Task: estimate the r²SCAN with HSE06 band edges result for N on S's site in Sc2Se2S (space group C2/m).
Answer: transition level above valence band (0/-1) 0.01 eV and transition level below conduction band (0/-1) 1.52 eV

Q: What does r²SCAN with HSE06 band edges give for a F_O center in strontium scandium aluminum oxide (Sr6Sc2Al4O15) (space group #5) (site 4c at 0.07 0.61 0.69) (remark: further charges may be stable)?
A: The transition level above valence band (+1/-1) is 4.84 eV and the transition level below conduction band (+1/-1) is 0.94 eV.

Q: What does r²SCAN with HSE06 band edges give for a Sn_Ga center in Cu3Ga3SiSe8 (space group #81) (site 2g at 0 0.5 0.74)?
A: The transition level above valence band (+1/0) is 1.33 eV, the transition level below conduction band (+1/0) is 0.65 eV, the transition level above valence band (0/-1) is 1.63 eV and the transition level below conduction band (0/-1) is 0.35 eV.

Q: What does HSE06 give for Al on Hf's site in HfW2O8 (space group P213) (remark: further charges may be stable)?
A: The transition level above valence band (0/-1) is 1.31 eV and the transition level below conduction band (0/-1) is 4.13 eV.

Q: What does HSE06 give for a C_S center in zinc-blende ZnS?
A: The transition level above valence band (+2/+1) is 0.43 eV, the transition level below conduction band (+2/+1) is 2.94 eV, the transition level above valence band (+1/0) is 0.72 eV, the transition level below conduction band (+1/0) is 2.65 eV, the transition level above valence band (0/-1) is 1.00 eV and the transition level below conduction band (0/-1) is 2.37 eV.

Task: estimate the r²SCAN+rVV10 with HSE06 band edges result for a Se_Cl center in tetragonal BiOCl (space group #129).
Answer: transition level above valence band (+3/+2) 0.56 eV, transition level below conduction band (+3/+2) 3.02 eV, transition level above valence band (+2/+1) 0.77 eV, transition level below conduction band (+2/+1) 2.81 eV, transition level above valence band (+1/0) 1.17 eV and transition level below conduction band (+1/0) 2.41 eV

Q: What does r²SCAN with HSE06 band edges give for Tb on Cd's site in TlCd(NO2)3 (space group R3) (remark: further charges may be stable; 4f levels left out)?
A: The transition level above valence band (+1/0) is 2.46 eV and the transition level below conduction band (+1/0) is 1.40 eV.

Q: What does r²SCAN give for the Ca_Al-Hf_Al complex in aluminum nitride (AlN) (remark: at or just beyond a band edge in HSE06)?
A: The transition level above valence band (-1/-2) is 5.34 eV.

Q: What does DD-RSH-CAM give for a Mg_Cu center in potassium copper zirconium selenide (KCuZrSe3) (space group #63)?
A: The transition level above valence band (+1/0) is 1.26 eV and the transition level below conduction band (+1/0) is 0.00 eV.

Q: What does r²SCAN give for carbon-site fluorine neighboring silicon-site vanadium in 4H-SiC?
A: The transition level above valence band (+3/+2) is 0.14 eV, the transition level above valence band (+2/0) is 1.12 eV and the transition level above valence band (0/-1) is 2.23 eV.

Task: estimate the HSE06 result for Te vacancy in BaSc2Te4 (space group Pnma) (site 4c at 0.38 0.25 0.53) (remark: further charges may be stable).
Answer: transition level above valence band (+2/+1) 0.95 eV, transition level below conduction band (+2/+1) 0.09 eV, transition level above valence band (+1/0) 1.02 eV and transition level below conduction band (+1/0) 0.02 eV

Task: estimate the HSE06 result for Fe on Nb's site in ferroelectric LiNbO3 (space group R3c) (remark: further charges may be stable).
Answer: transition level above valence band (0/-2) 1.55 eV, transition level below conduction band (0/-2) 3.57 eV, transition level above valence band (-2/-3) 4.00 eV and transition level below conduction band (-2/-3) 1.12 eV

Q: What does r²SCAN with HSE06 band edges give for a V_O center in strontium aluminum oxide (Sr2Al6O11) (space group #58) (site 8h at 0.15 0.95 0.16) (remark: further charges may be stable)?
A: The transition level above valence band (+2/+1) is 3.15 eV, the transition level below conduction band (+2/+1) is 2.79 eV, the transition level above valence band (+1/0) is 3.71 eV and the transition level below conduction band (+1/0) is 2.23 eV.

Task: estimate the DD-RSH-CAM result for Ga on Ca's site in Ca3Ga2P4 (space group C2/c) (site 4e at 0 0.1 0.25) (remark: further charges may be stable).
Answer: transition level above valence band (+1/0) 0.69 eV, transition level below conduction band (+1/0) 1.15 eV, transition level above valence band (0/-1) 0.78 eV and transition level below conduction band (0/-1) 1.06 eV

Q: What does HSE06 give for Ti vacancy in CaHfTi2O7 (space group P-1) (site 2i at 0.08 0.48 0.25)?
A: The transition level above valence band (+4/+3) is 0.67 eV, the transition level below conduction band (+4/+3) is 3.97 eV, the transition level above valence band (-1/-4) is 1.87 eV and the transition level below conduction band (-1/-4) is 2.77 eV.

Task: estimate the HSE06 result for the V_N-H_i complex in β-Si3N4 (remark: v_N–H_i(-4) may not be converged; at or just beyond a band edge in HSE06).
Answer: transition level above valence band (-3/-4) 5.90 eV and transition level below conduction band (-3/-4) -0.12 eV

Task: estimate the r²SCAN with HSE06 band edges result for a Li_Sr center in strontium copper zinc oxide (Sr9Cu2Zn4O14) (space group #12) (site 4i at 0.19 0 0.07) (remark: further charges may be stable).
Answer: transition level above valence band (0/-1) 1.14 eV and transition level below conduction band (0/-1) 2.50 eV

Q: What does HSE06 give for the Mo_W-P_Se complex in 2H-WSe2?
A: The transition level above valence band (0/-1) is 0.14 eV and the transition level below conduction band (0/-1) is 1.31 eV.

Task: estimate the r²SCAN with HSE06 band edges result for a Sn_Sb center in hafnium zirconium platinum antimonide (Hf2ZrPt4Sb4) (space group #121) (site 4e at 0 0 0.27).
Answer: transition level above valence band (0/-1) 0.02 eV and transition level below conduction band (0/-1) 1.45 eV

Q: What does r²SCAN+rVV10 with HSE06 band edges give for a Cl_S center in AsSF (space group #11)?
A: The transition level above valence band (+1/0) is 1.26 eV, the transition level below conduction band (+1/0) is 2.19 eV, the transition level above valence band (0/-1) is 2.15 eV and the transition level below conduction band (0/-1) is 1.30 eV.

Q: What does DD-RSH-CAM give for a V_Sr center in SrMgP3O2N5 (space group #14)?
A: The transition level above valence band (-1/-2) is 1.92 eV and the transition level below conduction band (-1/-2) is 5.03 eV.

Q: What does r²SCAN with HSE06 band edges give for an Ag_i center in monoclinic HfO2 (space group #14) (remark: further charges may be stable)?
A: The transition level above valence band (+3/+2) is 1.19 eV, the transition level below conduction band (+3/+2) is 4.50 eV, the transition level above valence band (+2/+1) is 1.59 eV, the transition level below conduction band (+2/+1) is 4.10 eV, the transition level above valence band (+1/-1) is 4.63 eV and the transition level below conduction band (+1/-1) is 1.05 eV.

Task: estimate the HSE06 result for a V_In center in beta-NaFeO2-type LiInSe2.
Answer: transition level above valence band (-1/-3) 2.18 eV and transition level below conduction band (-1/-3) 0.48 eV

Q: What does HSE06 give for a V_O center in tellurite (TeO2) (site 8c at 0.21 0.08 0.67) (remark: further charges may be stable)?
A: The transition level above valence band (+2/0) is 1.68 eV and the transition level below conduction band (+2/0) is 1.62 eV.